HSE predicts that potassium cerium dysprosium selenide (K3CeDy3Se8) [R-3m] (remark: 4f levels left out) has a calculated band gap of 1.97 eV. r²SCAN gives Nb5VMn4 [P4/mmm] a nearest neighbours (Nb–Mn) of 2.65 Å and a nearest neighbours (Nb–V) of 2.73 Å. r²SCAN predicts that iron tantalum germanide (Fe2TaGe) [Fm-3m] has an interband ε2 (3 eV) of 21 and an interband ε2 (5 eV) of 14. BLYP gives inverse spinel magnesium ferrite [Imma] a spin moment of Fe of 3.45 μB. In the lab, MgFe2O4 (spinel, Fd-3m) shows an ordered moment of 2.48 μB (for Fe, Fe3+ on octahedral B site, 14 mol% Mg on A sites, neutron diffraction). r²SCAN gives indium fluoride [R-3c] a hole mass (in the ab plane) of 6.2 m_e and a hole mass (along c) of 5.1 m_e. r2SCAN with spin–orbit coupling gives BaAg2GeSe4 [I222] (remark: The undoped crystal's own electrons and holes change the coefficient by 10 μV/K or more up to 10¹⁸ per cm³ at 600 K and up to 10¹⁹ at 900 K, and the second set's often at heavier doping and lower temperature too. Those values hang on the gap, and on giving electrons and holes the same relaxation time. r2SCAN usually makes a gap too narrow. HSE06 gives these bands a gap of 0.93 eV) a undoped Seebeck coefficient (a, 300 K) of 144 μV/K, a undoped Seebeck coefficient (a, 600 K) of 53 μV/K, a undoped Seebeck coefficient (a, 900 K) of 21 μV/K, a undoped Seebeck coefficient (b, 300 K) of 208 μV/K, a undoped Seebeck coefficient (b, 600 K) of 106 μV/K and a undoped Seebeck coefficient (b, 900 K) of 76 μV/K. r²SCAN predicts that manganese iron tin carbide (MnFe2SnC) [C2/m] has a states at Fermi level with spin-orbit coupling of 0.29 per eV per atom. HISS predicts that a Mn_Cr center (next to 1 Cr, 1 Se and 5 Te) in Cr5Te6Se2 [C2/m] (1 of 10 replaced) has a net spin moment of the cell of 29.23 μB and a largest spin moment on one atom of 4.152 μB. r²SCAN predicts that the (100) facet of iron vanadium telluride (FeVTe2) [P21/c] has a surface energy of 0.04 J/m2. PBEsol+DMFT predicts that Cr2Rh3Cu [P4/mmm] has a largest lasting moment of a d shell in the paramagnet of 0.645 μB, a largest instantaneous moment of a d shell of 2.198 μB and a mass enhancement of the quasiparticles of 1.430. r²SCAN gives Sc6Mg2CO [Fm-3m] a field gradient Vzz (O) of 0.00 ×10²¹ V/m². r²SCAN predicts that scandium iridium boride (ScIr3B) [Pm-3m] has a bulk modulus of 257 GPa. LDA+U+SOC gives calcium silver antimonide (CaAg4Sb2) [R-3m] a density of states within about 0.2 eV of the Fermi level of 0.176 states/eV per atom. r2SCAN+rVV10 gives Sr3GeN [Pm-3m] a field gradient Vzz (Sr) of -19.6 ×10²¹ V/m², a field gradient's asymmetry (Sr) of 0.00, a quadrupole coupling size (Sr) of 144 MHz, a highest NQR line (Sr) of 24.1 MHz, a field gradient Vzz (Ge) of 0.00 ×10²¹ V/m² and a field gradient Vzz (N) of 0.00 ×10²¹ V/m². PET-OMat-S (machine-learned potential) gives ZrMoN2 [Amm2] a shear modulus (Hill average) of 162.8 GPa, a Young's modulus (Hill average) of 407.5 GPa, a Poisson's ratio (Hill average) of 0.252, a longitudinal speed of sound in a polycrystal of 7.830 km/s, a transverse speed of sound in a polycrystal of 4.510 km/s and an elastic Debye temperature of 667.1 K. r²SCAN predicts that yttrium iridium boride (YIrB4) [Cmmm] has a plasma frequency of 3.94 eV, a rms Fermi velocity of 5.89 ×10⁵ m/s, a resistivity times mean free path of 19.7 ×10⁻¹⁶ Ω m², a lowest plasma frequency of 3.23 eV, a highest plasma frequency of 4.91 eV and a resistivity times mean free path along best axis of 13.3 ×10⁻¹⁶ Ω m². r²SCAN predicts that intermetallic ScPtSn [P-62c] has a unscreened plasma energy of free electrons of 1.91 eV, a least unscreened plasma energy over polarisations of 1.33 eV, a lowest plasmon of 11.59 eV, a sunlight absorbed by an opaque piece of 47 %, a daylight through a 10 nm film of 19 % and a width of hyperbolic range of 0.00 eV. r²SCAN gives calcium manganese iron phosphide (CaMnFeP2) [I-4m2] a states at the Fermi level per eV per atom of its element (Ca 3d) of 0.11, a states at the Fermi level per eV per atom of its element (Mn 3d) of 0.20, a states at the Fermi level per eV per atom of its element (Fe 3d) of 0.82 and a states at the Fermi level per eV per atom of its element (P 3p) of 0.058. r²SCAN gives intermetallic Mg3Pt3CuZn2 [P-62m] a unscreened plasma energy of free electrons of 5.74 eV, a least unscreened plasma energy over polarisations of 5.16 eV, a lowest plasmon of 14.44 eV, a plasmonic quality −ε1/ε2 at 633 nm of 0.60 and a sunlight absorbed by an opaque piece of 36 %. r2SCAN shifted to the HSE06 gap gives Li2SnTeO6 [Pnn2] a refractive index at long wavelengths of 1.84, an electronic permittivity of 3.39, a refractive index at 589 nm of 1.87, a birefringence at long wavelengths of 0.075, a birefringence at 589 nm of 0.078 and a Abbe number of 42. r2SCAN with spin–orbit coupling predicts that mobile electrons in MgTi2O2(PO4)2 [P21/c] (remark: The electrons are so heavy that they may hop rather than move in bands, which the calculation assumes) has a Seebeck coefficient at 600 K (doping 1e+18 per cm³) of -767 μV/K, a Seebeck coefficient at 600 K (doping 1e+19 per cm³) of -569 μV/K, a Seebeck coefficient at 600 K (doping 1e+20 per cm³) of -371 μV/K and a Seebeck coefficient at 600 K (doping 1e+21 per cm³) of -175 μV/K. r²SCAN predicts that molybdenum nickel silicide (MoNiSi) [Pnma] has a mean interband ε2 from 800 to 2500 nm of 40. r2SCAN+rVV10 gives ordered TeIBr [P1] an energy above hull of 63 meV/atom, a cohesive energy of 1.98 eV/atom, a density of 4.98 g/cm³ and a formation energy with spin-orbit coupling of -0.161 eV/atom. r2SCAN+rVV10 with HSE06 band edges gives Ce on Mg's site in wurtzite MgSe [P63mc] (in the growth that favours it most) (remark: further charges may be stable) a formation energy with Fermi level in mid gap of 0.65 eV. r²SCAN predicts that the (20-1) facet of potassium gadolinium palladium oxide (KGdPdO3) [C2/m] (top layer O, then K, from the bulk band edges) has a surface electron affinity of 3.50 eV. r2SCAN+rVV10 gives R-3m CuCrO2(1-102) on F-43m LiAlGe(100) a work of separation of 1.08 J/m², a shortest distance across of 1.81 Å and an interface dipole of -0.465 eV. Boltzmann equation in r2SCAN gives zinc beryllium oxide (Zn2BeO3) [Cmc21] (temperature: 300) a mean lattice thermal conductivity in r2SCAN at 300 K of 20.2 W/(m K), a lattice thermal conductivity in its worst direction at 300 K by the Boltzmann equation in r2SCAN of 18.70 W/(m K), a ratio of the best direction's lattice thermal conductivity to the worst's at 300 K by the Boltzmann equation in r2SCAN of 1.15, a mean width of the phonons, as a share of their frequency, at 300 K by the Boltzmann equation in r2SCAN of 0.96 % and a share of the lattice thermal conductivity that is tunnelling between modes at 300 K by the Boltzmann equation in r2SCAN of 1.12 %. r2SCAN with HSE06 band edges gives Se on As's site in CuAl3As2Se2 [P-4m2] (remark: further charges may be stable) a transition level above valence band (+1/-1) of 1.94 eV and a transition level below conduction band (+1/-1) of 0.09 eV. r²SCAN predicts that lanthanum gold oxide (La3AuO6) [P2/m] has a strongest infrared line of 260 cm-1, a strongest infrared line's intensity of 1400 km/mol, a total infrared intensity of 8129 km/mol and a highest polar longitudinal frequency of 660 cm-1. r²SCAN gives strontium nickel palladium arsenide (Sr2NiPd3As4) [P-4m2] a volume of 19.4 Å³/atom. r2SCAN+rVV10 predicts that KPrTe4 [P4/nbm] has an electron density of states mass of 2.4 m_e, an effective density of conduction states at 300 K of 9.5e+19 per cm³, a distance to the next conduction band of 0.20 eV, a hole mass of 0.39 m_e, a hole density of states mass of 0.77 m_e and an effective density of valence states at 300 K of 1.7e+19 per cm³. HSE predicts that magnesium cadmium oxide (MgCd2O3) [Cmc21] has a calculated band gap of 2.28 eV.